Within r²SCAN, Ta3RuN (Cmcm) is found to have a CIELAB lightness of 79, an a* of 1, a yellowness (b*) of 1 and a C* of 2.
Within HSE06 + SOC, holes in rhombohedral ScRhF6 (R-3) (remark: The holes are so heavy that they may hop rather than move in bands, which the calculation assumes) is found to have a Seebeck coefficient S at T = 300 K and doping concentration 1e+18 cm⁻³ of 830 μV/K, a Seebeck coefficient S at T = 300 K and doping concentration 1e+19 cm⁻³ of 631 μV/K, a Seebeck coefficient S at T = 300 K and doping concentration 1e+20 cm⁻³ of 434 μV/K and a Seebeck coefficient S at T = 300 K and doping concentration 1e+21 cm⁻³ of 242 μV/K.
tetragonal La2Rh4Ge3Sb (P-4m2) was studied in r²SCAN, where its N_5p(EF) of Sb in states/(eV·Sb atom) equals 0.23.
orthorhombic FeIr3 (Pmmn) was studied in r²SCAN, where its DOS at the Fermi level equals 0.70 per eV per atom.